Simulation summary

Heusler Co<sub>2</sub>NbAl by GGA-PBEsol => current spin polarization (majority spin positive) 100 %